DFT results

## CuGa2AsTe2 (I-4m2)
r2SCAN+rVV10 results
specific heat at 300 K: 0.269 J/(g K)

## BaRu$_2$O$_6$ (P-31m)
r2SCAN results
specific heat at 300 K: 0.397 J/(g K)